At the HSE level, Cl on S's site in KHfS2F (P21/m) (site 2e at 0.66 0.25 0.37) shows a donor level (+1/0) above E_v of 2.67 eV and a donor ionization energy (+1/0) of 0.08 eV.
At the r²SCAN level, YBiPuO2 (No. 107) shows a volume magnetization μ_0M of 0.55 T and a spin polarization at E_F of 73 %.
According to r²SCAN, Y2Co3NiP4 (No. 115) has a DOS at the Fermi level of 0.32 per eV per atom.
At the HSE level, (NH4)2MoS4 (No. 62) shows a calculated band-gap energy of 2.29 eV.
According to r2SCAN+U, InV2O4 (I41/amd) has a highest magnetic moment on any atom of 1.86 Bohr magnetons, a volume magnetization μ_0M of 0.00 T and an energy gain of the FM state over the most stable alternative spin configuration of -59 meV per magnetic atom.
At the r²SCAN level, TiTaCr4 (No. 216) shows a shear modulus of 90.6 GPa, an elastic modulus of 241 GPa, a Poisson coefficient of 0.33, a crystal density of 9.00 g/cm3, an incompressibility K of 236 GPa and a Ranganathan–Ostoja-Starzewski anisotropy index of 0.07.
According to r2SCAN with spin–orbit coupling, Cu2B2SeS3 (No. 5) has an intrinsic conductivity normalised by the scattering time τ along the axis of highest σ at 900 K of 0.00011 ×10¹⁸ per Ω m s, an undoped conductivity-to-relaxation-time ratio in the second most conductive principal direction at 900 K of 9.3e-05 ×10¹⁸ per Ω m s and a σ_3/τ (undoped, 900 K) of 7e-05 ×10¹⁸ per Ω m s.
According to GGA-PBEsol, NbVB2 (No. 26) has a volume per atom of 10.1 Å3/atom.